Crystal & Space group & Theory & Remark & Result \\
\hline
Y3Rb2BO4N2 & R-3m, no. 166 & r2SCAN & - & net moment m per formula unit 0.00 μ_B \\
VTaO4 & Cmmm, no. 65 & vdW-DF2 & other calculations of this phase find no net moment & net moment 2.00 μB/formula unit \\
PtCo & Pm-3m, no. 221 & LAK & another spin order may be lower & net moment 2.53 μB/formula unit \\
V2FeSi & Ama2 & r2SCAN & - & total spin moment 0.00 μB/formula unit \\
FeCr3W2 & Amm2, no. 38 & AM05 & another spin order may be lower & total spin moment per formula unit 2.19 μB \\
GaSc2GeO2 & P-4m2, no. 115 & PBEsol & - & magnetic moment per formula unit 0.00 μB \\
MgSrH4 & Cmc2_1, no. 36 & PBE & - & total spin moment per formula unit 0.00 μB \\
Pt2Co3Fe5 & P4/mmm, no. 123 & MS2 & another spin order may be lower & net moment per formula unit 20.57 μB \\
AlAu5Cu2 & Pbam, no. 55 & r2SCAN & - & net moment per formula unit 0.00 μB \\
(H3O)MgF3 & R3 & PBEsol & - & total spin moment per formula unit 0.00 μB \\
Fe3TiO6 & R3, no. 146 & PBE+U & - & net magnetic moment 4.0 μB per formula unit \\
NbZr3Hf2Sc2N8 & Cmmm, no. 65 & LDA & - & total spin moment 0.00 μB/formula unit \\
La2SiBr2 & C2/m, no. 12 & r2SCAN+rVV10 & - & magnetic moment 0.00 μB per formula unit \\
OsLaRa2O6 & Fm-3m, no. 225 & PBEsol+SOC & not the ground state & net magnetic moment 2.48 μB per formula unit \\
Hg2NpO4 & P21/c & r2SCAN+rVV10 & - & total spin moment 0.00 μB/formula unit \\
LaZr3N5 & P2/m & r2SCAN & - & total magnetic moment 0.00 μB/formula unit \\